Simulation summary

crystal; symmetry; functional; result
TaNbMoP3; R3; r2SCAN meta-GGA; cell volume (hexagonal axes, Z = 3) 277.1 Å³
TiRh3; Pm-3m; rMS-RPBEl; "cell volume 55.98 Å³; number of formula units Z 1; volume per atom 13.99 Å³"
SrPtSb; P-6m2; GGA-PBEsol; "cell volume (3 atoms) 78.01 Å³; volume per atom 26.00 Å³"
CoTi3Cu4; P4mm; GGA-PBEsol; "cell volume 102.4 Å³; number of atoms in the cell 8; volume per atom 12.80 Å³"